Computed values

Q: What does HSE give for Pd<sub>Ge</sub> in chalcopyrite cadmium germanium phosphide (I-42d, no. 122) (x_Pd = 25%)?
A: The computed largest eigenvalue gap in the neighborhood of the Fermi level is 0.268 eV and the computed occupied-unoccupied gap is 0.000 eV.
In experiments on undoped CdGeP2 (I-42d), the band gap is 1.8 eV.

Q: What does HSE give for S<sub>Se</sub> (site 1 of 3) in orthorhombic ordered Cd<sub>0.75</sub>Hg<sub>0.25</sub>Se (Pmn2<sub>1</sub>, no. 31) (1-in-16 replacement)?
A: The computed largest eigenvalue gap in the neighborhood of the Fermi level is 1.136 eV and the computed occupied-unoccupied gap is 1.136 eV.

Task: estimate the GGA-PBEsol result for monoclinic ordered AgInS<sub>1.5</sub>Te<sub>0.5</sub> (C2, no. 5).
Answer: computed largest eigenvalue gap in the neighborhood of the Fermi level 0.203 eV and computed occupied-unoccupied gap 0.203 eV

Task: estimate the GW (G₀W₀@HSE06) result for orthorhombic potassium octahydrotriborate (Cmcm, no. 63).
Answer: computed largest eigenvalue gap in the neighborhood of the Fermi level 8.934 eV and computed occupied-unoccupied gap 8.934 eV

Task: estimate the GGA-PBEsol result for Cu substituting for V in zircon-type LuVO4 (I41/amd) (1 in 6).
Answer: computed largest eigenvalue gap in the neighborhood of the Fermi level 2.087 eV and computed occupied-unoccupied gap 0.175 eV
Experimentally, undoped LuVO4 (I41/amd) has a band gap of 3.8 eV (single crystal).

Task: estimate the DD-RSH-CAM result for Sb substituting for Si (site 2 of 2) in alpha-SrSiO3 (C2/c) (1 in 6) (remark: doubtful).
Answer: computed largest eigenvalue gap in the neighborhood of the Fermi level 4.659 eV

Task: estimate the HSE result for cubic Ba<sub>2</sub>CePtO<sub>6</sub> (Fm-3m, no. 225).
Answer: computed largest eigenvalue gap in the neighborhood of the Fermi level 3.271 eV and computed occupied-unoccupied gap 3.271 eV

Task: estimate the HSE result for Al<sub>O</sub> (site 2 of 2) in rhombohedral SrNi<sub>4</sub>O<sub>8</sub> (R-3m, no. 166) (1-in-16 replacement).
Answer: computed largest eigenvalue gap in the neighborhood of the Fermi level 1.637 eV, computed occupied-unoccupied gap 1.637 eV, total spin magnetic moment of the cell 9 μB and maximum local spin moment 1.738 μB

Q: What does HSE give for tetragonal LuGe<sub>2</sub>TaO<sub>8</sub> (I-4, no. 82)?
A: The computed largest eigenvalue gap in the neighborhood of the Fermi level is 5.177 eV and the computed occupied-unoccupied gap is 5.177 eV.

Task: estimate the HSE result for Sn substituting for As (site 2 of 4) in Ga8As5Sb3 (P-4) (1 in 10).
Answer: computed largest eigenvalue gap in the neighborhood of the Fermi level 0.767 eV and computed occupied-unoccupied gap 0.000 eV

Task: estimate the r²SCAN result for neutral V<sub>Au</sub> in monoclinic ordered Rb<sub>0.5</sub>K<sub>1.5</sub>AuSb (Pm, no. 6) (periodic cell with 32 atoms).
Answer: computed largest eigenvalue gap in the neighborhood of the Fermi level 0.990 eV and computed occupied-unoccupied gap 0.000 eV

Q: What does HSE give for Au<sub>Mo</sub> in tetragonal barium molybdate (1-in-4 replacement) (remark: doubtful)?
A: The computed largest eigenvalue gap in the neighborhood of the Fermi level is 1.793 eV.
When undoped BaMoO4 (scheelite, I41/a) is measured, the optical gap is 4.47 eV (powder, ball-milled 30 min at 850 rpm, crystallite size 27 nm, UV-Vis absorption).